[r²SCAN+D4] GeSb₂Se₄ in R3̄m, rhombohedral: barrier to sliding = 1.90 meV/Å², barrier to sliding, at the harder gap if there are two = 1.90 meV/Å²